Simulation summary

## NASICON-type AgTi2P3O12
r2SCAN meta-GGA results
mean on site force constant (Ag): 42 N/m
mean on site force constant (Ti): 375 N/m
mean on site force constant (P): 970 N/m
mean on site force constant (O): 345 N/m

## MoTiGe2Si2 (F222)
vdW-DF3-opt2 results
computed band gap: 0.00 eV

## Al2Ni9Si (P4/mmm)
r2SCAN meta-GGA results
volume: 10.8 Å³/atom

## Sr2B5O9(OH)·H2O (P1), F_O, site 1a at 0.85 0.21 0.21
HSE06 hybrid DFT results
transition level above valence band (+1/-1): 3.90 eV
transition level below conduction band (+1/-1): 3.05 eV

## Cr2TlK3O8 (P-3m1)
r2SCAN meta-GGA results
computed band gap: 2.64 eV

## Ti2MnRh2CuAl2 (P-4m2)
r2SCAN meta-GGA results
reflectance (450 nm): 54 %
reflectance (550 nm): 55 %
reflectance (633 nm): 54 %
reflectance (650 nm): 53 %

## GaInSr2O5 (Cmc2_1)
r2SCAN meta-GGA results
electron Frohlich coupling: 1.62
electron polaron binding: 98 meV
electron polaron mass: 0.44 m_e
hole Frohlich coupling: 5.28
hole polaron binding: 343 meV
mean longitudinal polar phonon: 59 meV

## NiHoB4 (I4/mmm)
r2SCAN meta-GGA results
bulk modulus: 200 GPa

## GaAs/Al0.125Ga0.875As heterojunction on GaAs(001)
HSE06+SOC results
electron barrier from the first layer into the second: 0.0614 eV
hole barrier from the first layer into the second: 0.0738 eV
computed first layer's gap: 1.30 eV
computed second layer's gap: 1.44 eV

## Bi2RhY (I4/mmm)
r2SCAN+rVV10 results
reflectance (450 nm): 51 %
reflectance (550 nm): 52 %
reflectance (633 nm): 56 %
reflectance (650 nm): 58 %

## Ga2In2P3As (R3m)
GFN1-xTB (tight binding) results
remark: without LO-TO splitting
top optical phonon: 359 cm-1

## NiCoWLaSi2(01-12) (P3m1), no spin
DFT (PBEsol) results
surface energy: 2.04 J/m2

## PuK2RbI8 (P-1)
r2SCAN+U results
sizes of spin moments (with spin-orbit coupling, Pu): 4.27 μB
net spin moment (with spin-orbit coupling): 0.18 μB per formula unit

## CaTe2 (I4/mcm)
r2SCAN+SOC results
valence spin splitting: 0.00 meV
valence spin splitting coefficient α: 0.00 eV Å
conduction spin splitting: 0.00 meV
conduction spin splitting coefficient α: 0.00 eV Å

## InCu3Te4(01-12) (P3m1)
r2SCAN meta-GGA results
remark: perhaps lowered by a distortion
surface energy: 0.20 J/m2

## Ga12NiO19 (R-3)
HSE06 hybrid DFT results
computed least direct gap: 3.58 eV
computed band gap with spin-orbit coupling: 3.51 eV

## Al3In2P4Sb (Cm)
r2SCAN meta-GGA results
lattice constant a: 13.44 Å
lattice constant b: 4.091 Å
lattice constant c: 9.989 Å

## Y3ScO6 (R-3), N on O's site, site 18f at 0.03 0.21 0.4, in the growth that favours it most
r2SCAN with HSE06 band edges results
formation energy with Fermi level in mid gap: 1.64 eV

## amorphous Si58Y37Al5 oxynitride with 23% N
a learned potential results
density: 3.689 g/cm³
number density: 76.663 atoms/nm³
mean coordination of the cations: 4.989

## Au3CoSc4 (P4/mmm)
r2SCAN meta-GGA results
volume: 18.5 Å³/atom

## Na6MnBr6Cl2 (Fm-3m)
r2SCAN+U+rVV10 results
net moment: 0.00 μB/atom

## TlSbP2S6 (P2_1), V_S, site 2a at 0.09 0.7 0.23
r2SCAN+rVV10 with HSE06 band edges results
unpaired electrons (charge +2): 0.00
unpaired electrons (charge +1): 1
unpaired electrons (charge 0): 0.00
unpaired electrons (charge -1): 1
unpaired electrons (charge -2): 0.00

## C15H14F2O3S (P-1)
r2SCAN+rVV10 results
electrons per atom (filled shells, S 3p): 1.4
band centre from the valence band top (filled shells, S 3p): -7.09 eV
electrons per atom (filled shells, F 2p): 5.3
band centre from the valence band top (filled shells, F 2p): -5.72 eV

## RuSi2 (Immm)
r2SCAN meta-GGA results
density: 6.236 g/cm³
mean distance to the nearest neighbour: 2.431 Å
lattice constant a: 3.057 Å
lattice constant b: 4.399 Å
lattice constant c: 6.226 Å
mean distance from the Ru site to its 8 nearest neighbours: 2.474 Å

## TcNa5O6 (C2/m)
r2SCAN meta-GGA results
energy above hull: 0.0 meV/atom
cohesive energy: 4.13 eV/atom
density: 3.64 g/cm³

## HgBa2F8 (Immm)
r2SCAN meta-GGA results
plasma frequency: 0.86 eV
rms Fermi velocity: 0.75 ×10⁵ m/s
resistivity times mean free path: 75.3 ×10⁻¹⁶ Ω m²
lowest plasma frequency: 0.12 eV
highest plasma frequency: 1.47 eV
resistivity times mean free path along best axis: 29.7 ×10⁻¹⁶ Ω m²

## Fe4O5F3 (P1)
r2SCAN+U results
elastic constant (C24): -1.1 GPa
elastic constant (C25): -0.6 GPa
elastic constant (C26): 0.9 GPa
elastic constant (C34): -1.3 GPa
elastic constant (C35): -55.9 GPa
elastic constant (C36): -0.4 GPa

## SnIn2Ba (P2_1/m)
r2SCAN meta-GGA results
states at Fermi level with spin-orbit coupling: 0.36 per eV per atom

## Mg2BrCl3 (R-3m), interstitial Cl
DD-RSH-CAM results
transition level above valence band (+1/0): 2.98 eV
transition level below conduction band (+1/0): 5.44 eV
transition level above valence band (0/-1): 3.57 eV
transition level below conduction band (0/-1): 4.85 eV

## SiMoO5 (C2/c)
DFT (PBEsol) results
mean electron mass: 1.06 m_e

## BaMg2Cd4 (I4/mmm)
r2SCAN meta-GGA results
ratio of the second-greatest to the greatest of the three principal plasma energies: 0.89
share of sunlight that a flat surface absorbs: 29 %
transmittance of daylight through a film 10 nm thick: 19 %
plasmonic quality −ε1/ε2 at 350 nm: 1.86
reflectance at 350 nm: 76 %
contrast of the reflectance between polarisations at 350 nm: 4 points

## ZnCN2 (R-3m), -2.4% biaxial strain in the (11-20) plane, other dimensions held
DFT (PBEsol) results
energy relative to the unstrained cell: 16.44 meV/atom
mean in-plane stress, positive in tension: -10.13 GPa